{"formula": "KNaV₂O₆", "sg": "C2/c", "xc": "HSE", "calculated smallest direct gap [eV]": 4.87}